Calculated properties

tetragonal Th<sub>2</sub>Zn in I4/mcm by LDA -> net moment 0.00 μB/formula unit
Ca10NiCr9O40 in I-4m2 by r2SCAN+U -> net magnetic moment 0.00 μB per formula unit
Sc2NH in P3m1 by r2SCAN+rVV10 (remark: the magnetic order is undecided) -> total magnetic moment 0.7 μB per formula unit
rhombohedral BaVF<sub>6</sub> in R-3m by TASK (remark: another spin order may be lower) -> magnetic moment per formula unit 1.00 μB
orthorhombic TiOHCl in Pmm2 by MS2 -> total spin moment 0.41 μB per formula unit
Cs2TeF6 in P3m1 by r2SCAN -> magnetic moment 0.00 μB per formula unit
tetragonal Mn<sub>3</sub>TiN<sub>4</sub> in I4/mmm by r2SCAN -> net magnetic moment 0.00 μB per formula unit
cubic UNi<sub>4</sub>Pt in F-43m by r2SCAN -> magnetic moment 0.16 μB/formula unit
stishovite (SiO<sub>2</sub>) by r2SCAN+rVV10 -> net magnetic moment 0.00 μB per formula unit
monoclinic Ca<sub>2</sub>CrNbO<sub>6</sub> in P2<sub>1</sub>/c by HSE12 (remark: not the ground state) -> net moment m per formula unit 3.0 Bohr magnetons
hexagonal LiScTiB<sub>6</sub> in P6mm by r2SCAN -> total spin moment 0.00 μB/formula unit
orthorhombic WCoB in Pnma by r2SCAN -> net moment per formula unit 0.00 μB
rhombohedral Ga<sub>2</sub>Se<sub>3</sub> in R-3m by r2SCAN+rVV10 -> magnetic moment 0.00 μB per formula unit
cubic AgCuCoSn in F-43m by LAK (remark: another spin order may be lower) -> net magnetic moment 1.71 μB per formula unit
low-pressure Mg<sub>3</sub>BN<sub>3</sub> by PBEsol -> total spin moment 0.00 μB per formula unit
monoclinic V<sub>3</sub>Sb(PO<sub>4</sub>)<sub>4</sub> in Pm by r2SCAN+U -> net moment m per formula unit 6.0 Bohr magnetons
orthorhombic FePtPdNi in Pmmm by PW91 -> total magnetic moment per formula unit 4.68 μB
trigonal MnCoSb<sub>2</sub> in P-3m1 by PBE -> magnetic moment 4.07 μB/formula unit
tetragonal ScNbRuFe in P4mm by LDA -> magnetic moment 0.00 μB per formula unit
trigonal Fe<sub>5</sub>Mn in P-3m1 by PBEsol (remark: doubtful; another spin order may be lower) -> total spin moment 5.17 μB/formula unit
orthorhombic Tm<sub>3</sub>Ru in Pnma by r2SCAN (remark: 4f moments left out) -> magnetic moment per formula unit 0.00 μB
tetragonal Sc<sub>4</sub>HfTaCo<sub>6</sub> in I4/mmm by r2SCAN+rVV10 (remark: another spin order may be lower) -> total magnetic moment per formula unit 3.41 μB
orthorhombic Fe<sub>6</sub>CoPtNi<sub>4</sub> in Amm2 by PBEsol (remark: another spin order may be lower) -> magnetic moment per formula unit 19.94 μB
chalcopyrite MgGeAs<sub>2</sub> by r2SCAN+rVV10 -> net moment m per formula unit 0.00 Bohr magnetons
monoclinic Cu<sub>2</sub>CdSnSe<sub>2</sub>S<sub>2</sub> in C2 by r2SCAN+rVV10 -> net magnetic moment 0.00 μB per formula unit
tetragonal Sc<sub>5</sub>MgCo<sub>4</sub> in P4/mmm by r2SCAN -> net magnetic moment 1.43 μB per formula unit
rhombohedral NaTiO<sub>2</sub> in R-3m by PBEsol (remark: other calculations of this phase find no net moment) -> net magnetic moment 0.55 μB/formula unit
orthorhombic Cs<sub>2</sub>ZnZrSe<sub>4</sub> in Fddd by r2SCAN+rVV10 -> total magnetic moment 0.00 μB per formula unit
orthorhombic Mg<sub>3</sub>MoN<sub>4</sub> in Pmn2<sub>1</sub> by r2SCAN -> net magnetic moment 0.00 μB per formula unit
Sc4CoCu3 in P4/mmm by LDA (remark: doubtful) -> magnetic moment 0.00 μB per formula unit
orthorhombic LiSnPS in Pca2<sub>1</sub> by r2SCAN -> net moment m per formula unit 0.00 Bohr magnetons
A15 Mo<sub>3</sub>Si in Pm-3n by r2SCAN -> total magnetic moment 0.00 μB/formula unit